* MnMgN2 [#122]: MACE-MPA-0 (machine-learned potential) unit-cell volume (16 atoms) 187.6 Å³
* Al2CuIrRu2 [#22]: PET-OMAD-S (machine-learned potential) unit-cell volume (Z = 4) 337.1 Å³, volume per atom 14.05 Å³
* Mg3Se2Te [P3m1]: DFT-r2SCAN unit-cell volume 171.9 Å³, number of formula units Z 1
* AlCoNbLi [#216]: r²SCAN+rVV10 unit-cell volume 206.0 Å³, number of formula units Z 4
* InAu2Sb [#187]: DFT-r2SCAN unit-cell volume 91.64 Å³, number of formula units Z 1, volume per atom 22.91 Å³
* Nb3TaVN5 [Cm]: DFT-PBEsol unit-cell volume (20 atoms) 204.4 Å³
* Mo2WV2 [#166]: MACE-MPA-0 (machine-learned potential) unit-cell volume (hexagonal axes) 223.8 Å³, number of atoms in the cell 15
* NiHf2Sb2 [#122]: r²SCAN+rVV10 unit-cell volume 415.2 Å³, number of formula units Z 4